First-principles data

Compound & Space group & Method & Result \\
\hline
GaZnCo2Pt2Hf2 & P-4m2 & PBEsol+DMFT & Sommerfeld coefficient γ 50.856 mJ/(mol K²) \\
cubic perovskite BaMoO3 & Pm-3m & PBEsol+DMFT & Sommerfeld coefficient γ 7.275 mJ/(mol K²) \\
scheelite-type MoEuO4 & - & DFT-r2SCAN & hull distance 0.0 meV atom⁻¹; atomization energy per atom 5.97 eV atom⁻¹; total density of states (TDOS) at EF 0.23 per eV per atom; bare electronic specific heat coefficient γ 3.24 mJ/(mol K²); mass density 6.22 g/cm3 \\
AlAu3Pd4 & Fmmm & PBEsol+DMFT & Sommerfeld coefficient γ 4.024 mJ/(mol K²) \\
LaY2P & R-3m & r2SCAN+rVV10 & hull distance 110 meV atom⁻¹; atomization energy per atom 4.95 eV atom⁻¹; total density of states (TDOS) at EF 1.13 per eV per atom; bare electronic specific heat coefficient γ 10.68 mJ/(mol K²); mass density 4.67 g/cm3 \\
Ba2NaN & R3m & r2SCAN, harmonic & high-to-low edge ratio of the lowest-lying vibrational band gap at the r2SCAN level (1 if no gap opens) 1.22; zero-point energy (r2SCAN) 21.8 meV atom⁻¹; S_vib(298 K, r2SCAN) 178.8 J/(mol K) \\
HgB4O7 & Pmn21 & DFT-r2SCAN & heat capacity Cv at 50 K 23 J/(mol K); heat capacity Cv at 100 K 48 J/(mol K); heat capacity Cv at 200 K 103 J/(mol K); heat capacity Cv at 298 K 154 J/(mol K); heat capacity Cv at 600 K 240 J/(mol K); heat capacity Cv at 1000 K 275 J/(mol K) \\
PdIr5Ti6 & C2/m & DFT-r2SCAN & hull distance 18 meV atom⁻¹; atomization energy per atom 6.53 eV atom⁻¹; total density of states (TDOS) at EF 0.59 per eV per atom; bare electronic specific heat coefficient γ 16.6 mJ/(mol K²); mass density 12.55 g/cm3; formation energy with SOC -0.874 eV atom⁻¹ \\
PdTa5 & P4/mmm & PBEsol+DMFT & Sommerfeld coefficient γ 14.256 mJ/(mol K²) \\
Al2GaTi3 & Cmmm & DFT-r2SCAN & hull distance 9 meV atom⁻¹; atomization energy per atom 4.48 eV atom⁻¹; total density of states (TDOS) at EF 0.73 per eV per atom; bare electronic specific heat coefficient γ 10.38 mJ/(mol K²); mass density 4.67 g/cm3 \\
CoTiGe & Pnma & PBEsol+DMFT & Sommerfeld coefficient γ 7.299 mJ/(mol K²) \\
LaLu2N3 & R-3m & PET-MAD, harmonic, at constant volume, on a structure that the potential relaxed and DFT didn't & harmonic phonon heat capacity at 298 K calculated with a machine-learned potential 126.0 J/(mol K) \\